DFT results

With r2SCAN, we obtain for Na3MgNbO5 (P1) a magnetic moment of 0.00 μB/formula unit. With HISS, we obtain for Ba2Fe2OSe2F2 (No. 139) (remark: other calculations of this phase find no net moment) a magnetic moment of 8.00 μB/formula unit.